First-principles data

Task: estimate the r²SCAN result for La3Re2O10 [C2/m].
Answer: maximum on-site magnetic moment 0.16 μB, volume magnetization μ0M 0.00 T and energy by which FM order is favored over the best competing order -4 meV per magnetic atom

Task: estimate the r2SCAN+rVV10 result for TaOAt₂ [C2/m] (remark: One compound that might be among its lowest competing phases, Ta2At5 (structure by analogy, space group Ia-3d, with 168 atoms in its primitive cell), went uncalculated, so the energy above the hull may be too low).
Answer: E_above_hull 7 meV/atom

Task: estimate the r²SCAN result for InGd₃O₆ [Cmc2₁].
Answer: E_above_hull 45 meV/atom, cohesive energy 6.36 eV/atom and crystal density 7.87 g cm⁻³

Q: What does r²SCAN give for Ca2LuNbO6 [P21/c] (at 300 K)?
A: The median MFP of heat-carrying phonons is 29 nm, the median heat-carrier speed is 3.2 km/s and the median τ of heat-carrying phonons is 6.3 ps.

Task: estimate the r²SCAN result for Al₃ZrSc₂ [Imma].
Answer: Sc-3d N(EF) per eV per Sc atom 0.90, Zr-4d N(EF) per eV per Zr atom 0.94 and Al-3p N(EF) per eV per Al atom 0.25

Task: estimate the PBEsol result for ordered In₀.₆Al₀.₄P [I4̄m2] (+1% biaxial strain in the (001) plane).
Answer: lowest zone-center optical phonon frequency (negative if imaginary) 56.44 cm-1

Task: estimate the r2SCAN+rVV10 result for In₃Te₂ [P3̄m1].
Answer: crystal density 6.52 g cm⁻³, ΔE vs. competing phases 39 meV/atom, cohesive energy 2.90 eV/atom and Fermi-level density of states 0.30 per eV per atom

Task: estimate the r2SCAN+rVV10 shifted to the HSE06 gap result for AuPdAg₂Br₆ [P1].
Answer: computed absorption threshold measured from the band-gap energy 0.06 eV, photon energy hν at the 10 per micron onset of direct absorption 1.18 eV, linear absorption coefficient (direct transitions, 589 nm) 15 per μm and ideal PCE at 0.5 μm absorber thickness (direct transitions only) 25.1 %

Q: What does r²SCAN give for HfRh6Ga [P4/mmm]?
A: The closest Rh–Rh contact distance is 2.66 angstrom, the shortest Rh–Ga distance is 2.69 angstrom and the shortest Hf–Rh distance is 2.74 angstrom.

Task: estimate the r2SCAN+rVV10 result for HgClO₄H [Pbcm].
Answer: computed smallest same-k valence-to-conduction gap with SOC 3.31 eV

Q: What does HSE06 give for Zn vacancy in AgZn3InS5 [P1] (site 1a at 0.5 0.34 0.01) (remark: further charges may be stable)?
A: The transition level (0/2+) above Ev is 0.26 eV, the transition level (0/2+) below Ec is 2.15 eV, the transition level (2-/0) above Ev is 0.86 eV and the transition level (2-/0) below Ec is 1.55 eV.

Q: What does r²SCAN give for Ga₅FeY [P4/mmm]?
A: The (ρλ)_max (worst transport axis) is 30.4 ×10⁻¹⁶ Ω m².

Q: What does LDA give for HgPb₃S₄ [P4/mmm]?
A: The E_form is -0.5 eV/atom.

Q: What does r²SCAN give for ZnGa8Al6 [P-3]?
A: The magnitude of the Al quadrupole coupling constant is 3.54 MHz and the highest-frequency Al NQR line is 1.06 MHz.

Task: estimate the r2SCAN+U shifted to the HSE06 gap result for UNaSiO₅ [C2/c].
Answer: refractive index n at 13° from [100] (λ = 589 nm) 1.80, refractive index nb at 589 nm 1.82 and refractive index (589 nm, 12° from c) 1.90

Q: What does LDA give for GaCoGe [P4/nmm] (remark: doubtful)?
A: The volume is 14 Å^3/atom.

Q: What does PBEsol give for Nb₂Sc₅O₁₂ [C2/m] (-1.5% biaxial strain in the (100) plane)?
A: The lowest zone-center optical phonon frequency (negative if imaginary) is 84.80 cm-1.

Q: What does HSE06 give for La substituting for Ti at the TiSi(111)/Si(001) interface (1.12×10¹⁴ per cm²) (remark: an idealized interface; the same calculation in r2SCAN failed its lab check)?
A: The electron Schottky barrier height is 0.52 eV and the hole barrier height is 0.63 eV.

Task: estimate the HSE06 result for HgN₂ [C2/m].
Answer: computed lowest direct bandgap 1.473 eV

Task: estimate the HSE06 result for ZnRb₅O₂Te [P4/mmm].
Answer: computed Eg 0.0 eV

Task: estimate the r²SCAN result for Mg3IrO6 [P21/c].
Answer: maximum on-site magnetic moment 1.10 μB, volume magnetization μ0M 0.00 T and energy by which FM order is favored over the best competing order -73.7 meV per magnetic atom

Q: What does r2SCAN with HSE06 band edges give for the Cl_O defect in pyrochlore Pt₂Bi₂O₇ (site 48f at 0.42 0.12 0.12, in equilibrium with the phases into which the crystal would decompose) (remark: further charges may be stable)?
A: The formation energy (EF = Eg/2) is 2.96 eV.

Q: What does r²SCAN give for TiRbTe₂ [R3̄m]?
A: The E_form is -1.0 eV/atom.

Task: estimate the r2SCAN+D3(BJ) result for Sn₂O₃ [C2/m].
Answer: a 14.60 angstrom, lattice parameter b 3.213 angstrom, unit cell dimension c 7.920 angstrom, crystal density 6.005 g cm⁻³, mean nearest-neighbor separation 2.072 angstrom and ∠(a, c) of the conventional cell 121.8 °

Q: What does r²SCAN give for RuNi₅V₂ [Pbam]?
A: The D(EF) is 0.41 per eV per atom.

Q: What does r2SCAN+U+rVV10 shifted to the HSE06 gap give for HgNi2I6 [P-31m]?
A: The computed absorption threshold measured from the band-gap energy is 0.19 eV, the photon energy hν at the 10 per micron onset of direct absorption is 2.86 eV, the linear absorption coefficient (direct transitions, 589 nm) is 0.00 per μm and the ideal PCE at 0.5 μm absorber thickness (direct transitions only) is 12.7 %.

Q: What does r²SCAN give for Rb5KAu6 [Immm]?
A: The E_above_hull is 27 meV/atom, the cohesive energy is 2.39 eV/atom, the crystal density is 6.78 g cm⁻³ and the formation energy E_f calculated with spin–orbit coupling (SOC) is -0.239 eV/atom.

Task: estimate the r2SCAN with HSE06 band edges result for the As_P defect in CdP₂ [Pna2₁] (site 4a at 0.12 0.44 0.35, in the growth that favours it most).
Answer: formation energy at the VBM for charge state +2 1.04 eV and formation energy at the VBM for charge state 0 0.13 eV

Q: What does r2SCAN+rVV10 give for amorphous Y55Zr25Al20 oxide (remark: a learned potential made the glass)?
A: The mass per unit volume is 4.930 g cm⁻³, the modulus of elasticity in tension is 129.068 GPa, the average cation CN is 6.022, the bond length averaged over all bonds is 2.183 angstrom and the energy of formation from the elements is -3.678 eV/atom.

Q: What does PET-OMAD-S (machine-learned potential) give for In2Ga2PSb3 [P3m1] (+1.6% uniaxial strain along [0001]) (remark: without LO-TO splitting)?
A: The highest-frequency Γ mode without LO–TO splitting is 296 cm-1.

Q: What does a fit to the RPA's screening (on r2SCAN's bands) give for Mg₃TeSe₂ [Cc]?
A: The screening parameter is 1.12 Å⁻¹.

Q: What does r²SCAN give for ReKF₅ [C2/c]?
A: The valence-band separation Ev1 − Ev2 within the VBM spin channel is 0.50 eV.